Computed values

When cubic Co-Mn-Sn compound Co2MnSn (Fm-3m, No. 225) is calculated with DFT-r2SCAN, the cell volume V is 210.9 Å³ and the number of formula units Z is 4.